Computed values

- Ta3Ti (Fm-3m, no. 225): r²SCAN shear modulus 44.3 GPa, Young's modulus 122 GPa, Poisson ratio 0.38, density 13.7 g/cm³, hydrostatic bulk modulus 168 GPa, universal anisotropy index 0.29
- LaMg2Zn3 (P6/mmm): r²SCAN shear modulus 40.9 GPa, Young's modulus 99.0 GPa, Poisson ratio 0.21, density 5.21 g/cm³, hydrostatic bulk modulus 57.0 GPa, universal anisotropy index 0.14
- CoMgO2 (P21/m, no. 11): r2SCAN+U shear modulus 104 GPa, Young's modulus 261 GPa, Poisson ratio 0.26, density 5.04 g/cm³, hydrostatic bulk modulus 179 GPa, universal anisotropy index 0.07
- Li2VO8P2 (P21/c, no. 14): r2SCAN+U shear modulus 39.2 GPa, Young's modulus 83.0 GPa, Poisson ratio 0.06, density 2.97 g/cm³, hydrostatic bulk modulus 25.8 GPa, universal anisotropy index 1.6
- Ni3OF5 (P1, no. 1): r2SCAN+U shear modulus 43.1 GPa, Young's modulus 116 GPa, Poisson ratio 0.34, density 4.81 g/cm³, hydrostatic bulk modulus 121 GPa, universal anisotropy index 3.2
- Sc7Y (Immm, no. 71): r²SCAN shear modulus 31.9 GPa, Young's modulus 79.5 GPa, Poisson ratio 0.25, density 3.21 g/cm³, hydrostatic bulk modulus 52.0 GPa, universal anisotropy index 0.20
- Tm2Si2O7 (C2/m): r²SCAN shear modulus 70 GPa, Young's modulus 183 GPa
- RuBaAsF (P4/nmm, no. 129): r²SCAN shear modulus 40.0 GPa, Young's modulus 103 GPa, Poisson ratio 0.28, density 6.71 g/cm³, hydrostatic bulk modulus 77.3 GPa, universal anisotropy index 0.33
- Fe5NiRh2 (I4/mmm): r²SCAN shear modulus 88.9 GPa, Young's modulus 232 GPa, Poisson ratio 0.31, density 9.01 g/cm³, hydrostatic bulk modulus 198 GPa, universal anisotropy index 0.64
- Bi3In2Mg2 (P-1, no. 2): r2SCAN+rVV10 shear modulus 13.7 GPa, Young's modulus 36.6 GPa, Poisson ratio 0.34, density 7.38 g/cm³, hydrostatic bulk modulus 35.2 GPa, universal anisotropy index 0.97
- dimolybdenum nitride (Mo2N) (R-3m, no. 166): r²SCAN shear modulus 96.1 GPa, Young's modulus 262 GPa, Poisson ratio 0.37, density 9.53 g/cm³, hydrostatic bulk modulus 326 GPa, universal anisotropy index 1.3; vs measured: Mo2N (fcc, Fm-3m): Young's modulus 401 GPa (film, nanoindentation); Mo2N (phase not stated): density 9.46 g/cm³, bulk modulus 301 GPa
- V4O13P2 (P1, no. 1): r2SCAN+U shear modulus 73.6 GPa, Young's modulus 182 GPa, Poisson ratio 0.24, density 3.91 g/cm³, hydrostatic bulk modulus 111 GPa, universal anisotropy index 0.58